We ran DFT-r2SCAN on V3NiAl in P2_1/m, No. 11 and found that its single-crystal elastic constant C44 is 61.3 GPa, its single-crystal elastic constant C55 is 84.3 GPa, its single-crystal elastic constant C66 is 95.2 GPa, its single-crystal elastic constant C15 is -38.4 GPa, its single-crystal elastic constant C25 is 24.7 GPa and its single-crystal elastic constant C35 is 8.9 GPa.